formula; symmetry; theory; visible light transmittance of a 10 nm film [%]; hyperbolic spectral bandwidth Δ(ħω) [eV]; mean interband ε″ (800–2500 nm)
hexagonal Y3Mg3CuZnAl; P-6; r2SCAN; 29; 0.00; 37
Sr2Zn3Ga; Fmmm; r2SCAN; 55; 0.00; 34
LaCH; C2/m; r2SCAN; 65; 0.00; 18
Li4Mg2HgGa; P-4m2; r2SCAN; 52; 0.00; 28
tetragonal InSnSe2; I4mm; r2SCAN+rVV10; 29; 0.20; 7.9
tetragonal AgMnSeF2; P4/mmm; r2SCAN; 95; 0.42; 2.8
hexagonal barium iridate; P63mc; r2SCAN; 95; 1.15; 0.14
orthorhombic BiSc2TeO8; Cmmm; r2SCAN; 88; 1.50; 0.01
CaYPt; Pnma; r2SCAN; 42; 0.00; 28
monoclinic Y4AsTeSe2; P2/m; r2SCAN+rVV10; 73; 0.13; 13
orthorhombic Ba6AuZn5; Cmmm; r2SCAN; 36; 0.00; 20
hexagonal PbNb3S6; P63/mcm; r2SCAN; 42; 0.15; 0.99
Y3SeO7; C2221; r2SCAN; 90; 0.62; 0.15
orthorhombic Y3TeO7; Cmcm; r2SCAN; 95; 0.70; 0.01
monoclinic La6NSe3S2; C2/m; r2SCAN+rVV10; 81; 0.00; 29
LaSc4S6; Cmcm; r2SCAN; 83; 0.36; 11
CaSnS2F; P4/nmm; r2SCAN+rVV10; 79; 1.42; 0.09